DFT results

Within r2SCAN, the Sr-Ca-Pt compound Sr2Ca3Pt4 in No. 14 is found to have a states at the Fermi level per eV per atom of its element (Sr 4d) of 0.35, a states at the Fermi level per eV per atom of its element (Ca 3d) of 0.26 and a states at the Fermi level per eV per atom of its element (Pt 5d) of 0.098.
ordered Mg0.5Zn0.5RbF3 in No. 225 was studied in DD-PBE0, where its calculated smallest direct gap equals 11.40 eV.
Ti25Pd27Sn26 in R3 was studied in r2SCAN, where its bulk modulus equals 128 GPa.
Within HSE06, ordered ZnS0.4Se0.4Te0.2 in No. 12 is found to have a calculated band gap of 0.00 eV.
Ba2NbVO6 in I4/mmm was studied in r²SCAN+U, where its hole mass (in the ab plane) equals 6.0 m_e and its hole mass (along c) equals 6.2 m_e.
Mn3ZnC in Pm-3m was studied in r2SCAN, where its volume equals 12.5 Å³ per atom.
Within r2SCAN, potassium lead fluoride (K5Pb2F13) in No. 12 is found to have a field gradient Vzz (Pb) of 10.2 ×10²¹ V/m² and a field gradient's asymmetry (Pb) of 0.49.
Within r2SCAN, ordered Si0.5Ge0.375Sn0.125 in No. 25 (+3% biaxial strain in the (010) plane) is found to have a lattice constant a of 4.122 Å, a lattice constant b of 7.926 Å, a lattice constant c of 5.824 Å, a density of 3.918 g/cm³, a mean distance to the nearest neighbour of 2.449 Å and a shortest distance from Sn to its first shell of neighbours of 2.595 Å.